DFT results

r2SCAN+SOC predicts that n-type conduction in cubic CSm3Tl (space group Pm-3m) (remark: The undoped crystal's own electrons and holes change the coefficient by 10 μV/K or more up to 10²⁰ per cm³ at 300 K, up to 10²¹ at 600 K and up to 10²¹ at 900 K, and the second set's often at heavier doping and lower temperature too. Those values, of which some even have their sign reversed, hang on the overlap, and on giving electrons and holes the same relaxation time. r2SCAN can close a real gap. In the DFT code and without spin-orbit coupling, HSE06 gives these bands no gap) has a thermoelectric power at 600 K and a carrier density of 1e+18 cm⁻³ of 14 μV K⁻¹, a thermoelectric power at 600 K and a carrier density of 1e+19 cm⁻³ of 13 μV K⁻¹, a thermoelectric power at 600 K and a carrier density of 1e+20 cm⁻³ of 3 μV K⁻¹ and a thermoelectric power at 600 K and a carrier density of 1e+21 cm⁻³ of -67 μV K⁻¹.
PET-OMAD-S (machine-learned potential) predicts that cubic AlPt3 (space group Pm-3m) (-1.2% biaxial strain in the (001) plane) has a volume per atom of 14.3 Å³ per atom.
HSE06 predicts that L12 Rh3Ta (-2.4% uniaxial strain along [001]) has a min. optical phonon freq. at Γ (imag. as negative) of 126.2 cm⁻¹.
HSE06 gives trigonal CoO9Sr3Ta2 (space group P-3m1) a max abs(m) in Co atomic spheres of 2.63 μB.
r2SCAN+rVV10 with HSE06 band edges gives a Ce atom occupying an In lattice site (Ce_{In}) in orthorhombic AsInSe3 (space group Cmc21) (remark: further charges may be stable) a zero-phonon energy for hole capture at a centre of charge 0 of 0.41 eV, a lattice relaxation energy for hole capture by the 0 charge state of 0.16 eV, an emission peak energy for radiative hole capture in charge state 0 of 0.24 eV and an emission bandwidth at 300 K for hole capture by a center of charge 0 of 0.22 eV.
r2SCAN+rVV10 with HSE06 band edges predicts that a Te interstitial (Te_{i}) in monoclinic HgTe3Zn2 (space group Cc) has a (1+/2+) charge transition level above the VBM of 0.11 eV, a (1+/2+) charge transition level below the CBM of 1.33 eV, a (0/1+) charge transition level above the VBM of 0.28 eV and a (0/1+) charge transition level below the CBM of 1.16 eV.
r2SCAN0+SOC predicts that trigonal Li2Nb2Se3Te (space group P3m1) has a computed band gap E_g of 1.65 eV.
r2SCAN+U gives rhombohedral CoF6Zn (space group R-3) a Zn root mean square displacement (1D RMSD) at 0 K of 0.043 Å, a Co root mean square displacement (1D RMSD) at 0 K of 0.037 Å and a F root mean square displacement (1D RMSD) at 0 K of 0.062 Å.
r2SCAN+rVV10 with HSE06 band edges gives a hexagonal MoC(10-10)/monoclinic Al2O3(100) Schottky contact (remark: this method failed a lab check: a barrier's change between two metals on one substrate) an electron injection barrier of 3.80 eV and a hole injection barrier of 2.84 eV.
r2SCAN predicts that monoclinic yttrium disulfide (YS2) (space group C2/m) has a vibrational free energy at 50 K of 39 meV per atom, a vibrational free energy at 100 K of 37 meV per atom, a vibrational free energy at 200 K of 22 meV per atom, a vibrational free energy at 298 K of -3 meV per atom, a vibrational free energy at 600 K of -120 meV per atom and a vibrational free energy at 1000 K of -334 meV per atom.
r2SCAN gives Fr3BeH5 (space group I4/mcm) an EFG tensor eigenvalue V_zz for Be of -0.036 ×10²¹ V/m², a Be quadrupolar asymmetry parameter η_Q of 0.00, an absolute value of the nuclear quadrupole coupling constant of beryllium of 0.046 MHz and a highest-frequency Be NQR line of 0.023 MHz.
PBEsol+D3 gives orthorhombic Al8AsSb7 (space group Fmm2) a computed min. direct gap of 1.054 eV.
r2SCAN predicts that tetragonal F8GdLaLi2 (space group I-4) has a formation energy per atom of -4.00 eV per atom.
PBEsol+U gives orthorhombic MgO4RhZn (space group Imma) a frequency of the most intense IR-active phonon of 522 cm⁻¹, an integrated molar absorption coefficient of the strongest IR band of 1334 km/mol, a total infrared absorption intensity of 4468 km/mol and a highest polar LO phonon frequency of 678 cm⁻¹.
r2SCAN+rVV10 predicts that trigonal Cl8CsIn3 (space group P-3m1) has an In–Cl nearest-neighbor distance of 2.36 Å and a Cs–Cl nearest-neighbor distance of 3.50 Å.
r2SCAN+U predicts that a (01-12)-oriented rhombohedral Ag4Mn3O8 surface (space group R32) has an E_vac − E_VBM of 6.23 eV.
HSE06 gives tetragonal strontium gallium tantalate (Sr2GaTaO6) (space group I4/m) a computed band gap E_g of 5.72 eV.
As measured, Zn3As2 (P42/nmc) has a formation enthalpy of -136 kJ/mol. OFR2 predicts that tetragonal zinc arsenide (Zn3As2) (space group P42/nmc) has a formation energy per atom of -0.17 eV per atom.
r2SCAN gives monoclinic C3Nb2V2 (space group C2/m) a bulk modulus B_0 of 235 GPa.
r2SCAN gives chalcopyrite AgAlSe2 (space group I-42d) a dimensionless Fröhlich coupling strength for electrons of 0.400, a stabilisation energy of the electron polaron of 13 meV, an effective mass of the electron polaron of 0.18 m₀, a hole Fröhlich parameter α_h of 0.884, a binding energy E_pol of a hole polaron of 28 meV and an effective LO phonon energy ħω_LO of 32 meV.
r2SCAN+U+rVV10 predicts that FePdBr6 (space group C2/m) has a hull distance of 62 meV per atom and a calculated density of 5.11 g/cm^3.
HSE06 predicts that monoclinic Cd2MgPb3Sc6 (space group C2/m) has a computed band gap E_g of 0.00 eV.
r2SCAN predicts that tetragonal CuMg5Rh4 (space group P4/mmm) has a width of the energy range where the principal components of Re ε differ in sign of 0.00 eV and an interband ε_2 averaged over 800–2500 nm of 29.
r2SCAN predicts that orthorhombic CoIr2Si (space group Cmcm) has a (ρλ)_max (worst transport axis) of 24.9 ×10⁻¹⁶ Ω m² and a degree of transport spin polarisation of 47 %.
r2SCAN predicts that tetragonal CoGaLa2Sn (space group P4/mmm) has an EFG tensor eigenvalue V_zz for La of 17.1 ×10²¹ V/m², a La quadrupolar asymmetry parameter η_Q of 0.41, an absolute value of the nuclear quadrupole coupling constant of lanthanum of 85.4 MHz, a highest-frequency La NQR line of 18.0 MHz, an EFG tensor eigenvalue V_zz for Co of -16.7 ×10²¹ V/m² and a Co quadrupolar asymmetry parameter η_Q of 0.00.
r2SCAN+rVV10 predicts that tetragonal MoO2(100) on top of rhombohedral InGaZnO4(11-20) has a minimum distance across the interface d_min of 1.75 Å and a dipole potential step across the interface of 1.09 eV.
r2SCAN+rVV10 gives Cs3HoTm2Se6 (space group C2/m) a conduction-band density-of-states effective mass of 1.1 m₀, a conduction-band effective DOS at 300 K of 2.9e+19 per cm³, a gap to the next-higher conduction band of 0.53 eV, a m_h* of 0.75 m₀, a hole DOS mass m_dh of 1.5 m₀ and a hole effective density of states (Nv) at 300 K of 4.5e+19 per cm³.
HSE06 gives CuCo2(PO4)2 (space group P-1) a max abs(m) in Co atomic spheres of 2.60 μB and a max abs(m) in Cu atomic spheres of 0.76 μB.
HSE06 predicts that Ba2NdAlO5 (space group P21) (remark: 4f levels left out) has a computed band gap E_g of 5.31 eV.
PET-OMat-S (machine-learned potential) gives CsAgRuBr3Cl3 (space group P1) a volume per atom of 36.3 Å³ per atom.
HSE06 gives Sr2ScInTe5 (space group Cmc21) a computed E_g^dir of 1.61 eV, a computed SOC-corrected band gap of 1.28 eV and a computed smallest same-k valence-to-conduction gap with SOC of 1.38 eV.
r2SCAN predicts that Ta6NbGa (space group Pm-3) has an imaginary part of the dielectric constant due to interband transitions at 3 eV of 16 and an imaginary part of the dielectric constant due to interband transitions at 5 eV of 11.